KZnB3O6 in P-1, No. 2, conduction electrons / HSE06 + spin-orbit coupling / S at carrier concentration 1e+18 cm⁻³ and T = 600 K: -515 μV/K / S at carrier concentration 1e+19 cm⁻³ and T = 600 K: -319 μV/K / S at carrier concentration 1e+20 cm⁻³ and T = 600 K: -140 μV/K
Ni2In-type SrH$_{2}$, n-type carriers / HSE06 + spin-orbit coupling / S at carrier concentration 1e+18 cm⁻³ and T = 600 K: -592 μV/K / S at carrier concentration 1e+19 cm⁻³ and T = 600 K: -395 μV/K / S at carrier concentration 1e+20 cm⁻³ and T = 600 K: -205 μV/K / S at carrier concentration 1e+21 cm⁻³ and T = 600 K: -65 μV/K
HfTiS$_{4}$ in P2/m, n-type carriers / HSE06 + spin-orbit coupling / S at carrier concentration 1e+18 cm⁻³ and T = 600 K: -689 μV/K / S at carrier concentration 1e+19 cm⁻³ and T = 600 K: -491 μV/K / S at carrier concentration 1e+20 cm⁻³ and T = 600 K: -300 μV/K / S at carrier concentration 1e+21 cm⁻³ and T = 600 K: -140 μV/K
SrZr(AsO4)2 in C2/m, holes / HSE06 + spin-orbit coupling / S at carrier concentration 1e+18 cm⁻³ and T = 600 K: 800 μV/K / S at carrier concentration 1e+19 cm⁻³ and T = 600 K: 601 μV/K / S at carrier concentration 1e+20 cm⁻³ and T = 600 K: 403 μV/K / S at carrier concentration 1e+21 cm⁻³ and T = 600 K: 202 μV/K